We ran r²SCAN+rVV10 on LiTlCdTe2 [C2/m] and found that its theoretical min. direct gap is 1.78 eV and its theoretical E_g^SOC is 1.44 eV.